Computed values

According to r2SCAN meta-GGA, Ba3 In4 Zn2 [No. 12] has an E above hull of 41 meV atom⁻¹, an atomisation energy per atom of 2.56 eV/atom, a DOS at EF of 0.20 per eV per atom, a bare electronic specific heat coefficient γ of 4.23 mJ/(mol K²) and a crystallographic density Dx of 5.90 g/cc.
According to r2SCAN meta-GGA, Ba3Ag3In2 [Cmcm] has an E above hull of 73 meV atom⁻¹, an atomisation energy per atom of 2.80 eV/atom, a DOS at EF of 0.71 per eV per atom, a bare electronic specific heat coefficient γ of 13.44 mJ/(mol K²) and a crystallographic density Dx of 6.25 g/cc.
According to r2SCAN meta-GGA, La2ScPd4Si3 [P-4m2] has an E above hull of 41 meV atom⁻¹, an atomisation energy per atom of 5.17 eV/atom, a DOS at EF of 0.73 per eV per atom, a bare electronic specific heat coefficient γ of 17.1 mJ/(mol K²) and a crystallographic density Dx of 7.17 g/cc.
According to r2SCAN meta-GGA, Nb3 Ru4 V1 [No. 123] has an E above hull of 58 meV atom⁻¹, an atomisation energy per atom of 6.40 eV/atom, a DOS at EF of 0.87 per eV per atom, a bare electronic specific heat coefficient γ of 16.32 mJ/(mol K²) and a crystallographic density Dx of 10.01 g/cc.
At the r2SCAN meta-GGA level, Rb1 Se8 V5 [No. 12] shows an E above hull of 0.0 meV atom⁻¹, an atomisation energy per atom of 4.24 eV/atom, a DOS at EF of 0.19 per eV per atom, a bare electronic specific heat coefficient γ of 6.3 mJ/(mol K²) and a crystallographic density Dx of 5.29 g/cc.
According to r2SCAN meta-GGA, Y6AgIn5 [Cmmm] has an E above hull of 13 meV atom⁻¹, an atomisation energy per atom of 3.87 eV/atom, a DOS at EF of 0.58 per eV per atom, a bare electronic specific heat coefficient γ of 16.3 mJ/(mol K²) and a crystallographic density Dx of 6.43 g/cc.
Experiment gives CuAl2O4 (Fd-3m) a density of 4.625 g/cm³ (spinel, X-ray density). At the r2SCAN meta-GGA level, copper(II) aluminate (CuAl2O4) [No. 227] shows an E above hull of 74 meV atom⁻¹, an atomisation energy per atom of 5.72 eV/atom, a DOS at EF of 0.07 per eV per atom, a bare electronic specific heat coefficient γ of 1.12 mJ/(mol K²) and a crystallographic density Dx of 4.57 g/cc.
At the r2SCAN meta-GGA level, Ti4GeN2 [Cmcm] shows an E above hull of 46 meV atom⁻¹, an atomisation energy per atom of 6.01 eV/atom, a DOS at EF of 0.46 per eV per atom, a bare electronic specific heat coefficient γ of 7.56 mJ/(mol K²) and a crystallographic density Dx of 5.63 g/cc.
According to r2SCAN meta-GGA, Au3 Ba2 Ge4 Mg1 [No. 115] has an E above hull of 44 meV atom⁻¹, an atomisation energy per atom of 3.71 eV/atom, a DOS at EF of 0.38 per eV per atom, a bare electronic specific heat coefficient γ of 8.9 mJ/(mol K²), a crystallographic density Dx of 8.50 g/cc and a spin-orbit-corrected formation energy per atom of -0.567 eV/atom.
According to r2SCAN meta-GGA, Ag4 Al1 Zn7 [No. 8] has an E above hull of 51 meV atom⁻¹, an atomisation energy per atom of 2.11 eV/atom, a DOS at EF of 0.23 per eV per atom, a bare electronic specific heat coefficient γ of 6.6 mJ/(mol K²) and a crystallographic density Dx of 8.13 g/cc.
At the r2SCAN meta-GGA level, Fe2 Ga1 Ti3 [No. 123] shows an E above hull of 24 meV atom⁻¹, an atomisation energy per atom of 4.70 eV/atom, a DOS at EF of 0.42 per eV per atom, a bare electronic specific heat coefficient γ of 5.88 mJ/(mol K²) and a crystallographic density Dx of 6.34 g/cc.
According to r2SCAN meta-GGA, Al2 Co1 Ni9 [No. 2] has an E above hull of 78 meV atom⁻¹, an atomisation energy per atom of 4.69 eV/atom, a DOS at EF of 0.90 per eV per atom, a bare electronic specific heat coefficient γ of 25.6 mJ/(mol K²) and a crystallographic density Dx of 8.15 g/cc.